Calculated properties

We ran r²SCAN on Ba3PtAu (Cmmm) and found that its ΔE_hull is 69 meV/atom, its atomisation energy per atom is 3.72 eV atom⁻¹, its density of states at the Fermi level is 0.79 per eV per atom, its γ_band is 9.30 mJ/(mol K²), its density ρ is 6.87 g cm⁻³ and its spin-orbit-corrected formation energy per atom is -0.647 eV atom⁻¹. We ran r2SCAN+rVV10 on FrHPo (Amm2) and found that its ΔE_hull is 14 meV/atom, its density of states at the Fermi level is 0.47 per eV per atom, its γ_band is 3.36 mJ/(mol K²), its density ρ is 6.36 g cm⁻³ and its spin-orbit-corrected formation energy per atom is -0.570 eV atom⁻¹. We ran r²SCAN on D024 HfPt3 and found that its constant-volume heat capacity (Cv, 50 K) is 41.2 J/(mol K), its constant-volume heat capacity (Cv, 100 K) is 77.2 J/(mol K), its constant-volume heat capacity (Cv, 200 K) is 93.2 J/(mol K), its constant-volume heat capacity (Cv, 298 K) is 96.8 J/(mol K), its constant-volume heat capacity (Cv, 600 K) is 99.2 J/(mol K) and its constant-volume heat capacity (Cv, 1000 K) is 99.6 J/(mol K). When Sr2NiRhCu6 (R-3) is calculated with r²SCAN, the ΔE_hull is 112 meV/atom, the atomisation energy per atom is 3.70 eV atom⁻¹, the density of states at the Fermi level is 0.50 per eV per atom, the γ_band is 11.7 mJ/(mol K²) and the density ρ is 6.77 g cm⁻³. We ran r²SCAN on Hf2Ag (I4/mmm) and found that its ΔE_hull is 0.0 meV/atom, its atomisation energy per atom is 5.30 eV atom⁻¹, its density of states at the Fermi level is 0.37 per eV per atom, its γ_band is 2.58 mJ/(mol K²), its density ρ is 12.58 g cm⁻³ and its spin-orbit-corrected formation energy per atom is -0.106 eV atom⁻¹. When WRhIr (P21/m) is calculated with r²SCAN, the ΔE_hull is 41 meV/atom, the atomisation energy per atom is 7.12 eV atom⁻¹, the density of states at the Fermi level is 0.60 per eV per atom, the γ_band is 4.23 mJ/(mol K²), the density ρ is 18.34 g cm⁻³ and the spin-orbit-corrected formation energy per atom is -0.272 eV atom⁻¹. When K2LiMnAs2 (Ibam) is calculated with r2SCAN+rVV10, the ΔE_hull is 14 meV/atom, the atomisation energy per atom is 2.84 eV atom⁻¹, the density of states at the Fermi level is 0.21 per eV per atom, the γ_band is 2.94 mJ/(mol K²) and the density ρ is 3.25 g cm⁻³. We ran PBEsol+DMFT on HfCo2In (Fm-3m) and found that its Sommerfeld parameter γ is 30.788 mJ/(mol K²). We ran r2SCAN+rVV10 on Rb2PdI2Br4 (I4/mmm) and found that its constant-volume heat capacity (Cv, 50 K) is 143.1 J/(mol K), its constant-volume heat capacity (Cv, 100 K) is 189.9 J/(mol K), its constant-volume heat capacity (Cv, 200 K) is 213.3 J/(mol K), its constant-volume heat capacity (Cv, 298 K) is 219.6 J/(mol K), its constant-volume heat capacity (Cv, 600 K) is 223.2 J/(mol K) and its constant-volume heat capacity (Cv, 1000 K) is 224.1 J/(mol K). When InAl3P4 (P-43m) is calculated with r²SCAN, the 50 K vibrational entropy is 13.6 J/(mol K), the 100 K vibrational entropy is 48.0 J/(mol K), the 200 K vibrational entropy is 122.4 J/(mol K), the 298 K vibrational entropy is 184.8 J/(mol K), the 600 K vibrational entropy is 311.2 J/(mol K) and the 1000 K vibrational entropy is 410.4 J/(mol K). When SrPo (Fm-3m) is calculated with r2SCAN+rVV10, the 50 K vibrational entropy is 21.4 J/(mol K), the 100 K vibrational entropy is 48.0 J/(mol K), the 200 K vibrational entropy is 80.0 J/(mol K), the 298 K vibrational entropy is 99.6 J/(mol K), the 600 K vibrational entropy is 134.2 J/(mol K) and the 1000 K vibrational entropy is 159.6 J/(mol K). When NbSb2 (monoclinic, C2/m) is measured, the density is 8.22 g/cm³. We ran r²SCAN on NbSb2 (I4/mcm) and found that its ΔE_hull is 103 meV/atom, its atomisation energy per atom is 4.06 eV atom⁻¹, its density of states at the Fermi level is 0.63 per eV per atom, its γ_band is 4.44 mJ/(mol K²), its density ρ is 8.38 g cm⁻³ and its spin-orbit-corrected formation energy per atom is -0.214 eV atom⁻¹. We ran r²SCAN on YMn4Si2 (P42/mnm) and found that its ΔE_hull is 0.0 meV/atom, its atomisation energy per atom is 4.25 eV atom⁻¹, its density of states at the Fermi level is 0.49 per eV per atom, its γ_band is 8.12 mJ/(mol K²) and its density ρ is 5.41 g cm⁻³. We ran r²SCAN on Co4PdSe8 (F-43m) and found that its ΔE_hull is 32 meV/atom, its atomisation energy per atom is 3.64 eV atom⁻¹, its density of states at the Fermi level is 0.39 per eV per atom, its γ_band is 12.0 mJ/(mol K²) and its density ρ is 6.52 g cm⁻³. We ran r²SCAN on Ag5Zn8 with 3 of 16 Zn atoms replaced by Ga and found that its relative volume of formation is -2.32 %, its formation enthalpy is 0.00360 eV/atom and its signed distance to the convex hull of competing phases (negative if stable) is 0.033 eV/atom. We ran r²SCAN on Sr2Pt4Ge3As (P-4m2) and found that its ΔE_hull is 26 meV/atom, its atomisation energy per atom is 4.93 eV atom⁻¹, its density of states at the Fermi level is 0.42 per eV per atom, its γ_band is 10.0 mJ/(mol K²), its density ρ is 10.46 g cm⁻³ and its spin-orbit-corrected formation energy per atom is -0.828 eV atom⁻¹. Measurements on Fe3Si (Fm-3m) find a density of 7.25 g/cm³ (D0_3, from lattice parameters). When D03 Fe3Si is calculated with r²SCAN, the ΔE_hull is 15 meV/atom, the atomisation energy per atom is 4.87 eV atom⁻¹, the density of states at the Fermi level is 0.69 per eV per atom, the γ_band is 6.48 mJ/(mol K²) and the density ρ is 7.31 g cm⁻³. When Sr2IrRh3 (R-3m) is calculated with PBEsol+DMFT, the Sommerfeld parameter γ is 19.410 mJ/(mol K²). When SrRh2InSi (P4/nmm) is calculated with r²SCAN, the ΔE_hull is 14 meV/atom, the atomisation energy per atom is 4.75 eV atom⁻¹, the density of states at the Fermi level is 0.39 per eV per atom, the γ_band is 4.60 mJ/(mol K²) and the density ρ is 7.46 g cm⁻³. We ran r²SCAN on CaScAu2 (P4/mmm) and found that its ΔE_hull is 62 meV/atom, its atomisation energy per atom is 4.03 eV atom⁻¹, its density of states at the Fermi level is 0.63 per eV per atom, its γ_band is 5.96 mJ/(mol K²), its density ρ is 9.47 g cm⁻³ and its spin-orbit-corrected formation energy per atom is -0.816 eV atom⁻¹. We ran r²SCAN on ScTi2NbN4 (P2/m) and found that its ΔE_hull is 97 meV/atom, its atomisation energy per atom is 6.68 eV atom⁻¹, its density of states at the Fermi level is 0.38 per eV per atom, its γ_band is 7.20 mJ/(mol K²) and its density ρ is 5.91 g cm⁻³. We ran r2SCAN+rVV10 on ZnC2O4·4H2O (P3121) and found that its 50 K vibrational entropy is 32 J/(mol K), its 100 K vibrational entropy is 89 J/(mol K), its 200 K vibrational entropy is 194 J/(mol K), its 298 K vibrational entropy is 279 J/(mol K), its 600 K vibrational entropy is 481 J/(mol K) and its 1000 K vibrational entropy is 663 J/(mol K). We ran PBEsol+DMFT on Sc3Ru3Ge2Si(10-10) (P-62m) (12.0-Å-thick slab) and found that its Sommerfeld parameter γ is 12.816 mJ/(mol K²). We ran PBEsol+DMFT on RuB (P-6m2) (-1.6% uniaxial strain along [11-20]) and found that its Sommerfeld parameter γ is 1.358 mJ/(mol K²).